Simulation summary

Crystal  Symmetry  Functional  Remark  Result
CdTe  R3m  mBEEF  -  unit cell volume (hexagonal axes, 18 atoms) 637.6 Å³
Ge4Se2STe  Cmmm  hybrid DFT (HSE06)  -  unit cell volume 360.4 Å³; number of atoms in the cell 16
WPtS₄  P6̄m2  PBE+D3(BJ)  -  unit cell volume 108.2 Å³; number of formula units Z 1; volume per atom 18.04 Å³
perovskite BaZrS₃  -  HSE06+D3  -  volume of the unit cell (20 atoms) 479.2 Å³; volume per atom 23.96 Å³
Gd₃GaC  Pm3̄m  optPBE-vdW  -  volume of the unit cell (5 atoms) 119.1 Å³
PoSe  P1  r2SCAN+rVV10  -  conventional cell volume (Z = 3) 186.1 Å³
Tl₃VO₄  R3m  DFT (r2SCAN)  -  volume of the conventional unit cell (hexagonal axes, Z = 3) 473.0 Å³
double perovskite Sr₂ZnMoO₆  I4/m  DFT (r2SCAN)  -  volume of the conventional unit cell 248.4 Å³; number of formula units Z 2; volume per atom 12.42 Å³
Y₈RuZn₂  C2/m  DFT (r2SCAN)  -  conventional cell volume 584.8 Å³; number of formula units Z 2
TiTa₂W₃  P4/mmm  optPBE-vdW  -  cell volume V 101.0 Å³; number of atoms in the cell 6
InMnPCl  R3m  rev-vdW-DF2  -  unit cell volume (hexagonal axes, 12 atoms) 240.3 Å³
Fe₇NiN₂  C2/m  DFT (r2SCAN)  -  unit cell volume (20 atoms) 214.4 Å³; volume per atom 10.72 Å³
Ba₂MnFeO₆  P4/mmm  DFT (r2SCAN)  -  conventional cell volume 121.3 Å³; number of formula units Z 1
Sc₂Ni₆Ge  C2/m  SevenNet-0 (machine-learned potential)  -  unit cell volume (18 atoms) 244.3 Å³; volume per atom 13.57 Å³
Zr₃CP  Cmcm  PET-OMAD-S (machine-learned potential)  -  unit cell volume 323.2 Å³; number of atoms in the cell 20
NaReO4  I41/a  MACE-MPA-0 (machine-learned potential)  -  volume of the unit cell 368.2 Å³; number of formula units Z 4; volume per atom 15.34 Å³
Ge₂Te  R3m  r2SCAN+D4  -  unit-cell volume (hexagonal axes) 711.5 Å³; number of formula units Z 9
SnHg₄Se₂Te₃  R3m  DFT-PBEsol  -  unit cell volume (hexagonal axes) 778.2 Å³; number of formula units Z 3
RuNF₂  C2/c  r2SCAN+rVV10  -  unit-cell volume 775.0 Å³; number of formula units Z 16
Mo  Im-3m  LAK  -  conventional cell volume (2 atoms) 32.72 Å³; volume per atom 16.36 Å³
FeNiP₄  Pc  DFT (r2SCAN)  -  cell volume (Z = 2) 158.3 Å³
BeHg₄SSe₄  R3m  MACE-MPA-0 (machine-learned potential)  -  unit cell volume (hexagonal axes, Z = 3) 817.1 Å³; volume per atom 27.24 Å³
BaWO₃  Pm3̄m  r2SCAN-L  -  cell volume V 66.84 Å³; number of formula units Z 1
C₂₀H₈I₂Mn₂O₈S₂  P1̄  rVV10  -  cell volume V (Z = 1) 574.5 Å³; volume per atom 13.68 Å³
Zr₆Cr₃IrPt₂  Cmmm  DFT-PBEsol  doubtful: it relaxed to a cell whose proportions differ from the given one's by over 8%  unit-cell volume (Z = 2) 408.8 Å³
LaScInN3  P2/m  MACE-MPA-0 (machine-learned potential)  -  unit cell volume (Z = 2) 173.1 Å³; volume per atom 14.42 Å³
CsK₃I₂Br₂  I4/mmm  vdW-DF  -  unit-cell volume 728.6 Å³; number of formula units Z 2
Ga₂Ge₂O₇  C2/m  DFT-PBEsol  -  cell volume V (Z = 2) 249.9 Å³
CdP₈Te  P2  r2SCAN+rVV10  -  cell volume V 1192 Å³; number of atoms in the cell 50; volume per atom 23.83 Å³
Ag₄Si  Cmmm  r2SCAN+SOC  -  unit cell volume 178.5 Å³; number of formula units Z 2
CrTiNbN₃  P3m1  DFT-PBE  doubtful  unit cell volume 114.8 Å³; number of formula units Z 2; volume per atom 9.566 Å³
Zn4TaNbO9  P3c1  DFT (r2SCAN)  -  volume of the unit cell (Z = 2) 329.3 Å³